[PBEsol+DMFT] Co6TiTa (space group #65): electronic heat capacity coefficient γ = 53.080 mJ/(mol K²)
[PBEsol+DMFT] Cr2MoW3(110) slab (space group #123), 8.6-Å-thick slab: electronic heat capacity coefficient γ = 16.158 mJ/(mol K²)
[PBEsol+DMFT] Co2Pt (space group Pnma): electronic heat capacity coefficient γ = 65.55 mJ/(mol K²)
[PBEsol+DMFT] VGeP (space group P4/nmm): electronic heat capacity coefficient γ = 3.051 mJ/(mol K²)